Computed values

* Cs2RbI3 (space group #164): r2SCAN+rVV10 mean Bader basin volume (Cs) 42.2 Å³, mean Bader basin volume (Rb) 31.3 Å³, mean Bader basin volume (I) 64.3 Å³
* Zr5SnSb3 (space group P63/mcm): DFT (r2SCAN) mean Bader basin volume (Zr) 16.8 Å³, mean Bader basin volume (Sn) 25.0 Å³, mean Bader basin volume (Sb) 29.9 Å³
* LaPdPb (space group #189): DFT (r2SCAN) mean Bader basin volume (La) 22.9 Å³, mean Bader basin volume (Pd) 24.2 Å³, mean Bader basin volume (Pb) 28.0 Å³
* HfZrN (space group #156): DFT (r2SCAN) mean Bader basin volume (Hf) 18.8 Å³, mean Bader basin volume (Zr) 16.3 Å³, mean Bader basin volume (N) 12.2 Å³
* NbV2Mo6 (space group #2): DFT (r2SCAN) mean Bader basin volume (Nb) 15.3 Å³, mean Bader basin volume (V) 11.8 Å³, mean Bader basin volume (Mo) 16.5 Å³
* Ti2NbZn3 (space group P4/mmm): DFT (r2SCAN) mean Bader basin volume (Ti) 12.2 Å³, mean Bader basin volume (Nb) 16.2 Å³, mean Bader basin volume (Zn) 17.6 Å³
* C5HN7 (space group #14): r2SCAN+rVV10 mean Bader basin volume (C) 8.3 Å³, mean Bader basin volume (H) 2.2 Å³, mean Bader basin volume (N) 16.8 Å³
* Ag5Hg4P8Cl5 (space group #12): DFT (r2SCAN) mean Bader basin volume (Ag) 21.4 Å³, mean Bader basin volume (Hg) 24.4 Å³, mean Bader basin volume (P) 18.7 Å³, mean Bader basin volume (Cl) 26.8 Å³
* YRh2Zn4 (space group #136): DFT (r2SCAN) mean Bader basin volume (Y) 15.4 Å³, mean Bader basin volume (Rh) 21.6 Å³, mean Bader basin volume (Zn) 13.7 Å³
* HoTl (space group #221): DFT (r2SCAN) mean Bader basin volume (Ho) 19.3 Å³, mean Bader basin volume (Tl) 33.4 Å³
* Cs3NpF6 (space group #12): r2SCAN+U mean Bader basin volume (Cs) 38.3 Å³, mean Bader basin volume (Np) 19.9 Å³, mean Bader basin volume (F) 19.3 Å³
* La13Mg2 (space group P-1): DFT (r2SCAN) mean Bader basin volume (La) 36.4 Å³, mean Bader basin volume (Mg) 31.1 Å³
* NiRhPtGe (space group #69): DFT (r2SCAN) mean Bader basin volume (Ni) 10.3 Å³, mean Bader basin volume (Rh) 14.6 Å³, mean Bader basin volume (Pt) 17.2 Å³, mean Bader basin volume (Ge) 11.6 Å³
* Ru5Si3 (space group #8): DFT (r2SCAN) mean Bader basin volume (Ru) 15.2 Å³, mean Bader basin volume (Si) 9.7 Å³
* SrVP (space group #129): r2SCAN+rVV10 mean Bader basin volume (Sr) 30.7 Å³, mean Bader basin volume (V) 11.9 Å³, mean Bader basin volume (P) 28.6 Å³
* NH4LuCl4 (space group #15): r2SCAN+rVV10 mean Bader basin volume (N) 15.0 Å³, mean Bader basin volume (H) 3.0 Å³, mean Bader basin volume (Lu) 13.5 Å³, mean Bader basin volume (Cl) 32.4 Å³
* Sc3SiN (space group #127): DFT (r2SCAN) mean Bader basin volume (Sc) 11.4 Å³, mean Bader basin volume (Si) 33.4 Å³, mean Bader basin volume (N) 14.1 Å³
* Hf2MoZn2 (space group Cmmm): DFT (r2SCAN) mean Bader basin volume (Hf) 15.5 Å³, mean Bader basin volume (Mo) 21.8 Å³, mean Bader basin volume (Zn) 17.9 Å³
* La2AgAu3 (space group #69): DFT (r2SCAN) mean Bader basin volume (La) 22.1 Å³, mean Bader basin volume (Ag) 22.5 Å³, mean Bader basin volume (Au) 26.5 Å³
* NaTiVTe4 (space group #1): r2SCAN+rVV10 mean Bader basin volume (Na) 10.7 Å³, mean Bader basin volume (Ti) 11.0 Å³, mean Bader basin volume (V) 12.0 Å³, mean Bader basin volume (Te) 41.1 Å³
* Ba3Cr2NbO9 (space group #164): r2SCAN+U mean Bader basin volume (Ba) 20.1 Å³, mean Bader basin volume (Cr) 7.4 Å³, mean Bader basin volume (Nb) 8.9 Å³, mean Bader basin volume (O) 11.9 Å³
* VCuSn4 (space group #124): DFT (r2SCAN) mean Bader basin volume (V) 12.8 Å³, mean Bader basin volume (Cu) 15.0 Å³, mean Bader basin volume (Sn) 23.9 Å³
* SiTe2 (space group #14): r2SCAN+rVV10 mean Bader basin volume (Si) 16.2 Å³, mean Bader basin volume (Te) 41.0 Å³
* CsLiFe2Cl8 (space group C2/m): r2SCAN+U+rVV10 mean Bader basin volume (Cs) 38.8 Å³, mean Bader basin volume (Li) 3.7 Å³, mean Bader basin volume (Fe) 11.2 Å³, mean Bader basin volume (Cl) 32.6 Å³